DFT results

| Crystal | Symmetry | Case | Theory | Remark | Result |
|---|---|---|---|---|---|
| C2H10Ce2F10N2 | C2/c | electron transport | HSE06 + SOC | The electrons are so heavy that they may hop rather than move in bands, which the calculation assumes | Seebeck coefficient at 300 K and a carrier concentration of 1e+18 cm⁻³ -827 μV K⁻¹; Seebeck coefficient at 300 K and a carrier concentration of 1e+19 cm⁻³ -628 μV K⁻¹; Seebeck coefficient at 300 K and a carrier concentration of 1e+20 cm⁻³ -430 μV K⁻¹; Seebeck coefficient at 300 K and a carrier concentration of 1e+21 cm⁻³ -230 μV K⁻¹ |
| Ca3SiO5 | P63mc | p-type transport | HSE06 + SOC | - | Seebeck coefficient at 300 K and a carrier concentration of 1e+18 cm⁻³ 701 μV K⁻¹; Seebeck coefficient at 300 K and a carrier concentration of 1e+19 cm⁻³ 502 μV K⁻¹; Seebeck coefficient at 300 K and a carrier concentration of 1e+20 cm⁻³ 302 μV K⁻¹; Seebeck coefficient at 300 K and a carrier concentration of 1e+21 cm⁻³ 88 μV K⁻¹ |
| CdSnP2 chalcopyrite | - | electron transport | HSE06 + SOC | - | Seebeck coefficient at 300 K and a carrier concentration of 1e+18 cm⁻³ -196 μV K⁻¹; Seebeck coefficient at 300 K and a carrier concentration of 1e+19 cm⁻³ -64 μV K⁻¹ |
| AgBSe2 | C2/c | p-type transport | r²SCAN + SOC | - | Seebeck coefficient at 300 K and a carrier concentration of 1e+18 cm⁻³ 530 μV K⁻¹; Seebeck coefficient at 300 K and a carrier concentration of 1e+19 cm⁻³ 334 μV K⁻¹; Seebeck coefficient at 300 K and a carrier concentration of 1e+20 cm⁻³ 157 μV K⁻¹; Seebeck coefficient at 300 K and a carrier concentration of 1e+21 cm⁻³ 35 μV K⁻¹ |
| Al5C3N | P63mc | p-type transport | r²SCAN + SOC | The undoped crystal's own electrons and holes change the coefficient by 10 μV/K or more up to 10¹⁸ per cm³ at 900 K, and the second set's often at heavier doping and lower temperature too. Those values hang on the gap, and on giving electrons and holes the same relaxation time. r2SCAN usually makes a gap too narrow. HSE06 gives these bands a gap of 1.62 eV | Seebeck coefficient at 300 K and a carrier concentration of 1e+18 cm⁻³ 672 μV K⁻¹; Seebeck coefficient at 300 K and a carrier concentration of 1e+19 cm⁻³ 474 μV K⁻¹; Seebeck coefficient at 300 K and a carrier concentration of 1e+20 cm⁻³ 274 μV K⁻¹; Seebeck coefficient at 300 K and a carrier concentration of 1e+21 cm⁻³ 77 μV K⁻¹ |
| Ti2TeSe6 | C2/m | p-type transport | r²SCAN + SOC | The undoped crystal's own electrons and holes change the coefficient by 10 μV/K or more up to 10¹⁹ per cm³ at 300 K, up to 10²⁰ at 600 K and up to 10²⁰ at 900 K, and the second set's often at heavier doping and lower temperature too. Those values hang on the gap, and on giving electrons and holes the same relaxation time. r2SCAN usually makes a gap too narrow. HSE06 gives these bands a gap of 0.38 eV | Seebeck coefficient at 300 K and a carrier concentration of 1e+18 cm⁻³ 22 μV K⁻¹; Seebeck coefficient at 300 K and a carrier concentration of 1e+19 cm⁻³ 104 μV K⁻¹; Seebeck coefficient at 300 K and a carrier concentration of 1e+20 cm⁻³ 84 μV K⁻¹; Seebeck coefficient at 300 K and a carrier concentration of 1e+21 cm⁻³ 33 μV K⁻¹ |
| GaVO4 | I-4 | p-type transport | r²SCAN + SOC | The holes are so heavy that they may hop rather than move in bands, which the calculation assumes | Seebeck coefficient at 300 K and a carrier concentration of 1e+18 cm⁻³ 850 μV K⁻¹; Seebeck coefficient at 300 K and a carrier concentration of 1e+19 cm⁻³ 652 μV K⁻¹; Seebeck coefficient at 300 K and a carrier concentration of 1e+20 cm⁻³ 453 μV K⁻¹; Seebeck coefficient at 300 K and a carrier concentration of 1e+21 cm⁻³ 256 μV K⁻¹ |
| alpha-GeSe | Pnma | holes | r²SCAN + SOC | The undoped crystal's own electrons and holes change the coefficient by 10 μV/K or more up to 10¹⁸ per cm³ at 900 K, and the second set's often at heavier doping and lower temperature too. Those values hang on the gap, and on giving electrons and holes the same relaxation time. r2SCAN usually makes a gap too narrow. HSE06 gives these bands a gap of 1.34 eV | Seebeck coefficient at 300 K and a carrier concentration of 1e+18 cm⁻³ 543 μV K⁻¹; Seebeck coefficient at 300 K and a carrier concentration of 1e+19 cm⁻³ 347 μV K⁻¹; Seebeck coefficient at 300 K and a carrier concentration of 1e+20 cm⁻³ 173 μV K⁻¹; Seebeck coefficient at 300 K and a carrier concentration of 1e+21 cm⁻³ 58 μV K⁻¹ |
| SnGeO3 | P21/c | electron transport | r²SCAN + SOC | - | Seebeck coefficient at 300 K and a carrier concentration of 1e+18 cm⁻³ -431 μV K⁻¹; Seebeck coefficient at 300 K and a carrier concentration of 1e+19 cm⁻³ -238 μV K⁻¹; Seebeck coefficient at 300 K and a carrier concentration of 1e+20 cm⁻³ -83 μV K⁻¹; Seebeck coefficient at 300 K and a carrier concentration of 1e+21 cm⁻³ -27 μV K⁻¹ |
| hilgardite-1A (Ca2B5O9Cl·H2O) | - | p-type transport | r²SCAN + SOC | - | Seebeck coefficient at 300 K and a carrier concentration of 1e+18 cm⁻³ 737 μV K⁻¹; Seebeck coefficient at 300 K and a carrier concentration of 1e+19 cm⁻³ 538 μV K⁻¹; Seebeck coefficient at 300 K and a carrier concentration of 1e+20 cm⁻³ 340 μV K⁻¹; Seebeck coefficient at 300 K and a carrier concentration of 1e+21 cm⁻³ 142 μV K⁻¹ |
| Mg3(AsO4)2 | P21/c | holes | r²SCAN + SOC | The holes are so heavy that they may hop rather than move in bands, which the calculation assumes | Seebeck coefficient at 300 K and a carrier concentration of 1e+18 cm⁻³ 833 μV K⁻¹; Seebeck coefficient at 300 K and a carrier concentration of 1e+19 cm⁻³ 635 μV K⁻¹; Seebeck coefficient at 300 K and a carrier concentration of 1e+20 cm⁻³ 436 μV K⁻¹; Seebeck coefficient at 300 K and a carrier concentration of 1e+21 cm⁻³ 237 μV K⁻¹ |
| BiInS2 | C2/m | holes | r²SCAN + SOC | The undoped crystal's own electrons and holes change the coefficient by 10 μV/K or more up to 10²⁰ per cm³ at 300 K, up to 10²⁰ at 600 K and up to 10²⁰ at 900 K, and the second set's often at heavier doping and lower temperature too. Those values hang on the overlap, and on giving electrons and holes the same relaxation time. r2SCAN can close a real gap. HSE06 gives these bands no gap | Seebeck coefficient at 300 K and a carrier concentration of 1e+18 cm⁻³ 15 μV K⁻¹; Seebeck coefficient at 300 K and a carrier concentration of 1e+19 cm⁻³ 16 μV K⁻¹; Seebeck coefficient at 300 K and a carrier concentration of 1e+20 cm⁻³ 18 μV K⁻¹; Seebeck coefficient at 300 K and a carrier concentration of 1e+21 cm⁻³ 8 μV K⁻¹ |
| TlZrF5 | P21/c | electrons | HSE06 + SOC | - | Seebeck coefficient at 300 K and a carrier concentration of 1e+18 cm⁻³ -587 μV K⁻¹; Seebeck coefficient at 300 K and a carrier concentration of 1e+19 cm⁻³ -390 μV K⁻¹; Seebeck coefficient at 300 K and a carrier concentration of 1e+20 cm⁻³ -204 μV K⁻¹; Seebeck coefficient at 300 K and a carrier concentration of 1e+21 cm⁻³ -70 μV K⁻¹ |
| Y3TaO7 | Cmcm | electron transport | HSE06 + SOC | - | Seebeck coefficient at 300 K and a carrier concentration of 1e+18 cm⁻³ -618 μV K⁻¹; Seebeck coefficient at 300 K and a carrier concentration of 1e+19 cm⁻³ -421 μV K⁻¹; Seebeck coefficient at 300 K and a carrier concentration of 1e+20 cm⁻³ -238 μV K⁻¹; Seebeck coefficient at 300 K and a carrier concentration of 1e+21 cm⁻³ -84 μV K⁻¹ |
| SrSc2O4 | Cmcm | electron transport | r²SCAN + SOC | - | Seebeck coefficient at 300 K and a carrier concentration of 1e+18 cm⁻³ -474 μV K⁻¹; Seebeck coefficient at 300 K and a carrier concentration of 1e+19 cm⁻³ -279 μV K⁻¹; Seebeck coefficient at 300 K and a carrier concentration of 1e+20 cm⁻³ -110 μV K⁻¹; Seebeck coefficient at 300 K and a carrier concentration of 1e+21 cm⁻³ -29 μV K⁻¹ |
| ordered Mg0.25Hg0.75Se | P-43m | electron transport | r²SCAN + SOC | The undoped crystal's own electrons and holes change the coefficient by 10 μV/K or more up to 10¹⁸ per cm³ at 600 K and up to 10¹⁹ at 900 K, and the second set's often at heavier doping and lower temperature too. Those values hang on the gap, and on giving electrons and holes the same relaxation time. r2SCAN usually makes a gap too narrow. HSE06 gives these bands a gap of 0.65 eV | Seebeck coefficient at 300 K and a carrier concentration of 1e+18 cm⁻³ -122 μV K⁻¹; Seebeck coefficient at 300 K and a carrier concentration of 1e+19 cm⁻³ -45 μV K⁻¹ |
| RbSrCl3 | Pnma | p-type transport | HSE06 + SOC | The holes are so heavy that they may hop rather than move in bands, which the calculation assumes | Seebeck coefficient at 300 K and a carrier concentration of 1e+18 cm⁻³ 704 μV K⁻¹; Seebeck coefficient at 300 K and a carrier concentration of 1e+19 cm⁻³ 506 μV K⁻¹; Seebeck coefficient at 300 K and a carrier concentration of 1e+20 cm⁻³ 312 μV K⁻¹; Seebeck coefficient at 300 K and a carrier concentration of 1e+21 cm⁻³ 144 μV K⁻¹ |
| Pb3ZrTi2O9 | Cm | p-type transport | HSE06 + SOC | - | Seebeck coefficient at 300 K and a carrier concentration of 1e+18 cm⁻³ 493 μV K⁻¹; Seebeck coefficient at 300 K and a carrier concentration of 1e+19 cm⁻³ 297 μV K⁻¹; Seebeck coefficient at 300 K and a carrier concentration of 1e+20 cm⁻³ 120 μV K⁻¹; Seebeck coefficient at 300 K and a carrier concentration of 1e+21 cm⁻³ 26 μV K⁻¹ |
| ordered GaAs0.75P0.25 | P-43m | electron transport | r²SCAN + SOC | - | Seebeck coefficient at 300 K and a carrier concentration of 1e+18 cm⁻³ -176 μV K⁻¹; Seebeck coefficient at 300 K and a carrier concentration of 1e+19 cm⁻³ -100 μV K⁻¹; Seebeck coefficient at 300 K and a carrier concentration of 1e+20 cm⁻³ -87 μV K⁻¹ |
| BaTa2O6 | P-31m | electron transport | HSE06 + SOC | The electrons are so heavy that they may hop rather than move in bands, which the calculation assumes | Seebeck coefficient at 300 K and a carrier concentration of 1e+18 cm⁻³ -805 μV K⁻¹; Seebeck coefficient at 300 K and a carrier concentration of 1e+19 cm⁻³ -607 μV K⁻¹; Seebeck coefficient at 300 K and a carrier concentration of 1e+20 cm⁻³ -410 μV K⁻¹; Seebeck coefficient at 300 K and a carrier concentration of 1e+21 cm⁻³ -218 μV K⁻¹ |
| Y2Se3 | Fddd | electron transport | HSE06 + SOC | - | Seebeck coefficient at 300 K and a carrier concentration of 1e+18 cm⁻³ -486 μV K⁻¹; Seebeck coefficient at 300 K and a carrier concentration of 1e+19 cm⁻³ -292 μV K⁻¹; Seebeck coefficient at 300 K and a carrier concentration of 1e+20 cm⁻³ -124 μV K⁻¹; Seebeck coefficient at 300 K and a carrier concentration of 1e+21 cm⁻³ -28 μV K⁻¹ |
| SrTaF7 | P21/m | holes | HSE06 + SOC | The holes are so heavy that they may hop rather than move in bands, which the calculation assumes | Seebeck coefficient at 300 K and a carrier concentration of 1e+18 cm⁻³ 701 μV K⁻¹; Seebeck coefficient at 300 K and a carrier concentration of 1e+19 cm⁻³ 503 μV K⁻¹; Seebeck coefficient at 300 K and a carrier concentration of 1e+20 cm⁻³ 308 μV K⁻¹; Seebeck coefficient at 300 K and a carrier concentration of 1e+21 cm⁻³ 142 μV K⁻¹ |
| PdSeO3 | C2/m | p-type transport | r²SCAN + SOC | The undoped crystal's own electrons and holes change the coefficient by 10 μV/K or more up to 10¹⁸ per cm³ at 600 K and up to 10¹⁹ at 900 K, and the second set's often at heavier doping and lower temperature too. Those values, of which some even have their sign reversed, hang on the gap, and on giving electrons and holes the same relaxation time. r2SCAN usually makes a gap too narrow. HSE06 gives these bands a gap of 2.18 eV | Seebeck coefficient at 300 K and a carrier concentration of 1e+18 cm⁻³ 666 μV K⁻¹; Seebeck coefficient at 300 K and a carrier concentration of 1e+19 cm⁻³ 467 μV K⁻¹; Seebeck coefficient at 300 K and a carrier concentration of 1e+20 cm⁻³ 269 μV K⁻¹; Seebeck coefficient at 300 K and a carrier concentration of 1e+21 cm⁻³ 83 μV K⁻¹ |
| Ba2LaSbO6 | R-3 | p-type transport | r²SCAN + SOC | - | Seebeck coefficient at 300 K and a carrier concentration of 1e+18 cm⁻³ 797 μV K⁻¹; Seebeck coefficient at 300 K and a carrier concentration of 1e+19 cm⁻³ 599 μV K⁻¹; Seebeck coefficient at 300 K and a carrier concentration of 1e+20 cm⁻³ 400 μV K⁻¹; Seebeck coefficient at 300 K and a carrier concentration of 1e+21 cm⁻³ 199 μV K⁻¹ |
| ordered PtSe0.5S0.5 | P-4m2 | p-type transport | HSE06 + SOC | - | Seebeck coefficient at 300 K and a carrier concentration of 1e+18 cm⁻³ 542 μV K⁻¹; Seebeck coefficient at 300 K and a carrier concentration of 1e+19 cm⁻³ 352 μV K⁻¹; Seebeck coefficient at 300 K and a carrier concentration of 1e+20 cm⁻³ 209 μV K⁻¹; Seebeck coefficient at 300 K and a carrier concentration of 1e+21 cm⁻³ 100 μV K⁻¹ |
| LuSBr | Pmmn | p-type transport | HSE06 + SOC | - | Seebeck coefficient at 300 K and a carrier concentration of 1e+18 cm⁻³ 462 μV K⁻¹; Seebeck coefficient at 300 K and a carrier concentration of 1e+19 cm⁻³ 270 μV K⁻¹; Seebeck coefficient at 300 K and a carrier concentration of 1e+20 cm⁻³ 118 μV K⁻¹; Seebeck coefficient at 300 K and a carrier concentration of 1e+21 cm⁻³ 47 μV K⁻¹ |
| NaBS2O8 | P2/c | p-type transport | HSE06 + SOC | The holes are so heavy that they may hop rather than move in bands, which the calculation assumes | Seebeck coefficient at 300 K and a carrier concentration of 1e+18 cm⁻³ 668 μV K⁻¹; Seebeck coefficient at 300 K and a carrier concentration of 1e+19 cm⁻³ 470 μV K⁻¹; Seebeck coefficient at 300 K and a carrier concentration of 1e+20 cm⁻³ 274 μV K⁻¹; Seebeck coefficient at 300 K and a carrier concentration of 1e+21 cm⁻³ 100 μV K⁻¹ |
| CaMg3Si4O12 | C2 | p-type transport | HSE06 + SOC | - | Seebeck coefficient at 300 K and a carrier concentration of 1e+18 cm⁻³ 753 μV K⁻¹; Seebeck coefficient at 300 K and a carrier concentration of 1e+19 cm⁻³ 554 μV K⁻¹; Seebeck coefficient at 300 K and a carrier concentration of 1e+20 cm⁻³ 356 μV K⁻¹; Seebeck coefficient at 300 K and a carrier concentration of 1e+21 cm⁻³ 161 μV K⁻¹ |
| Hg2ZnSe3 | Cc | electron transport | HSE06 + SOC | - | Seebeck coefficient at 300 K and a carrier concentration of 1e+18 cm⁻³ -135 μV K⁻¹; Seebeck coefficient at 300 K and a carrier concentration of 1e+19 cm⁻³ -44 μV K⁻¹ |
| C6H8AgIN2 | P-1 | holes | r²SCAN + SOC | - | Seebeck coefficient at 300 K and a carrier concentration of 1e+18 cm⁻³ 628 μV K⁻¹; Seebeck coefficient at 300 K and a carrier concentration of 1e+19 cm⁻³ 429 μV K⁻¹; Seebeck coefficient at 300 K and a carrier concentration of 1e+20 cm⁻³ 228 μV K⁻¹; Seebeck coefficient at 300 K and a carrier concentration of 1e+21 cm⁻³ 14 μV K⁻¹ |
| Y2P4O13 | C2221 | p-type transport | r²SCAN + SOC | - | Seebeck coefficient at 300 K and a carrier concentration of 1e+18 cm⁻³ 702 μV K⁻¹; Seebeck coefficient at 300 K and a carrier concentration of 1e+19 cm⁻³ 504 μV K⁻¹; Seebeck coefficient at 300 K and a carrier concentration of 1e+20 cm⁻³ 306 μV K⁻¹; Seebeck coefficient at 300 K and a carrier concentration of 1e+21 cm⁻³ 118 μV K⁻¹ |
| Ag2SnTe2S | Cmc21 | electron transport | r²SCAN + SOC | The undoped crystal's own electrons and holes change the coefficient by 10 μV/K or more up to 10¹⁸ per cm³ at 300 K, up to 10¹⁹ at 600 K and up to 10¹⁹ at 900 K, and the second set's often at heavier doping and lower temperature too. Those values hang on the gap, and on giving electrons and holes the same relaxation time. r2SCAN usually makes a gap too narrow. HSE06 gives these bands a gap of 0.52 eV | Seebeck coefficient at 300 K and a carrier concentration of 1e+18 cm⁻³ -176 μV K⁻¹; Seebeck coefficient at 300 K and a carrier concentration of 1e+19 cm⁻³ -66 μV K⁻¹; Seebeck coefficient at 300 K and a carrier concentration of 1e+20 cm⁻³ -59 μV K⁻¹ |